| Compound | Space group | Theory | Mean interband ε″ (800–2500 nm) |
|---|---|---|---|
| ErPtSn | P-62m, hexagonal | r2SCAN meta-GGA | 16 |
| KInGe | P4/nmm | r2SCAN meta-GGA | 3.5 |
| HfZnAl | P-6m2 | r2SCAN meta-GGA | 21 |
| Fe2MnGa | I4/mmm, tetragonal | r2SCAN meta-GGA | 43 |
| CeSc3Ru3 | R3m, rhombohedral | r2SCAN meta-GGA | 29 |
| La2Pt3Ga2 | Cmcm, orthorhombic | r2SCAN meta-GGA | 38 |
| Ba2Ga3Sn | Fmmm | r2SCAN meta-GGA | 18 |
| Sc3Ir7P4 | C2/m, monoclinic | r2SCAN meta-GGA | 23 |
| VAgAl | P4/nmm | r2SCAN meta-GGA | 24 |
| ordered Hf0.5Ti0.5Si | Pmc21, orthorhombic | r2SCAN meta-GGA | 41 |
| Rh5Al2As | Pbam | r2SCAN meta-GGA | 36 |
| ordered Zr0.5Ti0.5Ni | Amm2, orthorhombic | r2SCAN meta-GGA | 46 |
| Y3CuAl5 | P-62m, hexagonal | r2SCAN meta-GGA | 30 |
| Mn2GaGe | I4mm, tetragonal | r2SCAN meta-GGA | 32 |
| Ti2Cd | I4/mmm, tetragonal | r2SCAN meta-GGA | 42 |
| La7C2Bi3 | Cmmm | r2SCAN+rVV10 | 20 |